{"formula": "C7H4AsF7N4S3", "sg": "P-1", "xc": "r2SCAN+rVV10", "average electron effective mass [m₀]": 4.60}
{"formula": "GdFeC2", "sg": "Amm2", "xc": "r2SCAN meta-GGA", "remark": "metallic, and in good metals electrons carry most of the heat", "Pugh's ratio B/G": 1.59, "longitudinal speed of sound [km/s]": 5.92, "speed of sound (transverse waves) [km/s]": 3.46, "mean sound velocity vm [km/s]": 3.84, "Debye temp. [K]": 489, "minimum lattice thermal conductivity κ_min [W/mK]": 1.3}
{"formula": "Na2Sc2MoO6", "sg": "C2/m, No. 12", "xc": "r2SCAN+U", "convex hull distance ΔE_hull [meV/atom]": 69, "D_calc [g/cc]": 3.91}
{"formula": "W6Fe7 mu phase", "case": "(01-12) facet, top layer W2Fe2, then Fe", "xc": "r2SCAN meta-GGA", "μ_loc (topmost Fe atoms) [μB]": 2.93}
{"formula": "Zn2CoO4", "sg": "P4122", "xc": "r2SCAN+U shifted to the HSE06 gap", "theoretical energy difference ΔE (absorption onset minus band gap) [eV]": 0.18, "absorption threshold for vertical transitions at α = 10 μm⁻¹ [eV]": 2.68, "direct absorption coefficient at 589 nm [per μm]": 0.00, "theoretical maximum power conversion efficiency of a 0.5 μm thick solar cell from direct absorption [%]": 13.1}
{"formula": "CsMnTe2", "sg": "P-1, No. 2", "xc": "r2SCAN meta-GGA", "unit-cell parameter a [Å]": 3.964, "b [Å]": 7.377, "unit-cell parameter c [Å]": 10.64}
{"formula": "Ag2BeSnSe4", "sg": "I-4, No. 82", "xc": "r2SCAN and r2SCAN+rVV10", "remark": "signs depend on the cell's orientation", "Pockels coefficient r41 [pm/V]": -5.78, "Pockels coefficient r63 [pm/V]": -5.03, "Pockels coefficient r13 [pm/V]": -4.29, "Pockels coefficient r51 [pm/V]": -4.04}
{"formula": "Y2ZnAl3", "sg": "P6_3/mmc, No. 194", "xc": "r2SCAN meta-GGA", "(ρλ)_max (worst transport axis) [×10⁻¹⁶ Ω m²]": 18.6}
{"formula": "Fe2Ni6Au", "sg": "C2/m", "xc": "r2SCAN meta-GGA", "PDOS(EF) of iron 3d orbitals per eV per atom of Fe": 0.48, "PDOS(EF) of nickel 3d orbitals per eV per atom of Ni": 0.77, "PDOS(EF) of gold 5d orbitals per eV per atom of Au": 0.17}
{"formula": "Na2ZnAsH", "sg": "P2_1/m, No. 11", "xc": "HSE06 hybrid DFT", "theoretical energy gap [eV]": 2.0}
{"formula": "SrSn2Br6·5H2O", "sg": "C2/c", "xc": "r2SCAN+SOC", "VB spin splitting [meV]": 0.00, "valence-band spin-splitting coefficient α [eV Å]": 0.00, "spin splitting of the conduction band [meV]": 0.00, "conduction band spin splitting parameter αc [eV Å]": 0.00}
{"formula": "Nb5WMn4", "sg": "P4/mmm, No. 123", "xc": "r2SCAN meta-GGA", "PDOS(EF) of niobium 4d orbitals per eV per atom of Nb": 0.27, "PDOS(EF) of tungsten 5d orbitals per eV per atom of W": 1.23, "PDOS(EF) of manganese 3d orbitals per eV per atom of Mn": 0.52}